Simulation summary

compound, space group, system, method, remark, result
Er3CuSnS7, P63, "Er vacancy, in the growth that favours it most", r²SCAN with HSE06 band edges, further charges may be stable, formation energy with Fermi level at valence band top (charge +1) 2.42 eV; formation energy with Fermi level at valence band top (charge -2) 4.33 eV; formation energy with Fermi level at valence band top (charge -3) 5.66 eV
SiO2, Cc, "N on O's site, site 4a at 0.44 0.44 0.02, in the growth that favours it most", r²SCAN with HSE06 band edges, -, formation energy with Fermi level at valence band top (charge +1) 1.30 eV; formation energy with Fermi level at valence band top (charge 0) 2.57 eV; formation energy with Fermi level at valence band top (charge -1) 6.36 eV
Sr4SeS3, "C2/m, no. 12", "La_Sr defect, site 4i at 0.13 0 0.38, in the growth that favours it most", r²SCAN+rVV10 with HSE06 band edges, -, formation energy with Fermi level at valence band top (charge +1) -2.53 eV; formation energy with Fermi level at valence band top (charge 0) 0.69 eV
Ba2CaAl2P4, "C2/m, no. 12", "La_Ba defect, in the growth that favours it most", r²SCAN+rVV10 with HSE06 band edges, -, formation energy with Fermi level at valence band top (charge +1) -0.23 eV; formation energy with Fermi level at valence band top (charge 0) 0.76 eV
SrGa2As2, "P2/m, no. 10", "Si_As defect, site 2m at 0.45 0 0.25, in the growth that favours it most", r²SCAN with HSE06 band edges, -, formation energy with Fermi level at valence band top (charge 0) 0.74 eV; formation energy with Fermi level at valence band top (charge -1) 0.75 eV
HT-clinoenstatite MgSiO3, -, "Al_Mg defect, site 4e at 0 0.1 0.25, in the growth that favours it most", r²SCAN with HSE06 band edges, -, formation energy with Fermi level at valence band top (charge +1) -3.65 eV; formation energy with Fermi level at valence band top (charge -1) 7.85 eV
BaSe3, "P-421m, no. 113", "P_Se defect, site 2c at 0 0.5 0.17, in the growth that favours it most", r²SCAN+rVV10 with HSE06 band edges, -, formation energy with Fermi level at valence band top (charge +1) 1.16 eV; formation energy with Fermi level at valence band top (charge 0) 1.39 eV; formation energy with Fermi level at valence band top (charge -1) 2.30 eV
MgZnSe2, Pmc21, "interstitial H, in the growth that favours it most", r²SCAN+rVV10 with HSE06 band edges, -, formation energy with Fermi level at valence band top (charge +1) 0.45 eV; formation energy with Fermi level at valence band top (charge -1) 3.91 eV